r2SCAN+rVV10 run on InSn2Sb (space group I-42d) finished: 5p orbital population per Sn atom (occupied states) = 2.5, mean energy of the filled tin 5p states measured from the Fermi level = -3.00 eV, 5s orbital population per Sb atom (occupied states) = 1.6, mean energy of the filled antimony 5s states measured from the Fermi level = -10.05 eV, 5p orbital population per Sb atom (occupied states) = 3.3, mean energy of the filled antimony 5p states measured from the Fermi level = -3.38 eV
r2SCAN meta-GGA run on KRh2P2 (space group I4/mmm) finished: 3p orbital population per K atom (occupied states) = 6.0, mean energy of the filled potassium 3p states measured from the Fermi level = -15.20 eV, 4d orbital population per Rh atom (occupied states) = 8.2, mean energy of the filled rhodium 4d states measured from the Fermi level = -4.05 eV, 3p orbital population per P atom (occupied states) = 3.6, mean energy of the filled phosphorus 3p states measured from the Fermi level = -4.52 eV
r2SCAN+rVV10 run on Tl2LaBiSe4 (space group P2/m) finished: 6s orbital population per Tl atom (occupied states) = 1.9, occupied Tl 6s band center relative to the valence band maximum = -4.67 eV, 6p orbital population per Tl atom (occupied states) = 1.0, 5d orbital population per La atom (occupied states) = 1.8, 4f orbital population per La atom (occupied states) = 0.2, occupied La 4f band center relative to the valence band maximum = -1.51 eV
r2SCAN meta-GGA run on TiCoBeGa (space group F-43m) finished: 3d orbital population per Ti atom (occupied states) = 3.0, occupied Ti 3d band center relative to the valence band maximum = -1.89 eV, 3d orbital population per Co atom (occupied states) = 7.9, occupied Co 3d band center relative to the valence band maximum = -1.70 eV, 4s orbital population per Ga atom (occupied states) = 0.9, occupied Ga 4s band center relative to the valence band maximum = -7.85 eV
r2SCAN+U run on vanadium(II) phosphate (space group P2_1/c) finished: 3d orbital population per V atom (occupied states) = 3.4, occupied V 3d band center relative to the valence band maximum = -1.13 eV, 3p orbital population per P atom (occupied states) = 1.0, occupied P 3p band center relative to the valence band maximum = -8.24 eV, 2p orbital population per O atom (occupied states) = 5.1, occupied O 2p band center relative to the valence band maximum = -5.98 eV
r2SCAN meta-GGA run on CaLaInGa (space group F-43m) finished: 5d orbital population per La atom (occupied states) = 2.3, mean energy of the filled lanthanum 5d states measured from the Fermi level = -2.18 eV, 4f orbital population per La atom (occupied states) = 0.2, mean energy of the filled lanthanum 4f states measured from the Fermi level = -0.86 eV, 5s orbital population per In atom (occupied states) = 1.3, mean energy of the filled indium 5s states measured from the Fermi level = -5.47 eV
r2SCAN meta-GGA run on HfTiZn6 (space group P4/mmm) finished: 5d orbital population per Hf atom (occupied states) = 4.1, mean energy of the filled hafnium 5d states measured from the Fermi level = -1.90 eV, 3d orbital population per Ti atom (occupied states) = 3.4, mean energy of the filled titanium 3d states measured from the Fermi level = -1.29 eV, 3d orbital population per Zn atom (occupied states) = 9.9, mean energy of the filled zinc 3d states measured from the Fermi level = -7.28 eV
r2SCAN meta-GGA run on CsTaN2 (space group I-42d) finished: 5p orbital population per Cs atom (occupied states) = 5.9, occupied Cs 5p band center relative to the valence band maximum = -8.69 eV, 5d orbital population per Ta atom (occupied states) = 2.8, occupied Ta 5d band center relative to the valence band maximum = -3.12 eV, 2p orbital population per N atom (occupied states) = 4.2, occupied N 2p band center relative to the valence band maximum = -2.28 eV
r2SCAN meta-GGA run on CsS2AtO8 (space group C2/m) finished: 2p orbital population per O atom (occupied states) = 4.8, occupied O 2p band center relative to the valence band maximum = -3.09 eV
r2SCAN+rVV10 run on C17H12ClNO (space group P-1) finished: 2p orbital population per C atom (occupied states) = 2.8, occupied C 2p band center relative to the valence band maximum = -4.94 eV, 1s orbital population per H atom (occupied states) = 0.7, occupied H 1s band center relative to the valence band maximum = -6.09 eV, 2p orbital population per O atom (occupied states) = 4.7, occupied O 2p band center relative to the valence band maximum = -3.44 eV
r2SCAN meta-GGA run on potassium octahydridotriborate (space group Cmcm) finished: 3p orbital population per K atom (occupied states) = 6.0, occupied K 3p band center relative to the valence band maximum = -11.80 eV, 2p orbital population per B atom (occupied states) = 2.6, occupied B 2p band center relative to the valence band maximum = -2.16 eV, 1s orbital population per H atom (occupied states) = 0.9, occupied H 1s band center relative to the valence band maximum = -2.83 eV
r2SCAN meta-GGA run on Ti4MoSe4 (space group I4/m) finished: 3d orbital population per Ti atom (occupied states) = 3.0, mean energy of the filled titanium 3d states measured from the Fermi level = -2.26 eV, 4d orbital population per Mo atom (occupied states) = 5.4, mean energy of the filled molybdenum 4d states measured from the Fermi level = -2.74 eV, 4p orbital population per Se atom (occupied states) = 4.5, mean energy of the filled selenium 4p states measured from the Fermi level = -4.97 eV
r2SCAN+rVV10 run on C17H8Fe2O5 (space group P-1) finished: 2p orbital population per O atom (occupied states) = 4.4, occupied O 2p band center relative to the valence band maximum = -6.44 eV
r2SCAN meta-GGA run on Hf6NbIn5 (space group Cmmm) finished: 5d orbital population per Hf atom (occupied states) = 3.1, mean energy of the filled hafnium 5d states measured from the Fermi level = -1.72 eV, 4d orbital population per Nb atom (occupied states) = 4.3, mean energy of the filled niobium 4d states measured from the Fermi level = -1.46 eV, 5s orbital population per In atom (occupied states) = 1.0, mean energy of the filled indium 5s states measured from the Fermi level = -6.31 eV
r2SCAN meta-GGA run on K3Y2BiO6 (space group C2/m) finished: 3p orbital population per K atom (occupied states) = 5.9, occupied K 3p band center relative to the valence band maximum = -12.98 eV, 4d orbital population per Y atom (occupied states) = 1.2, occupied Y 4d band center relative to the valence band maximum = -2.52 eV, 6s orbital population per Bi atom (occupied states) = 1.8, occupied Bi 6s band center relative to the valence band maximum = -8.24 eV
r2SCAN meta-GGA run on CuZn4 (space group I4/m) finished: 3d orbital population per Cu atom (occupied states) = 9.8, mean energy of the filled copper 3d states measured from the Fermi level = -3.72 eV, 3d orbital population per Zn atom (occupied states) = 10, mean energy of the filled zinc 3d states measured from the Fermi level = -8.14 eV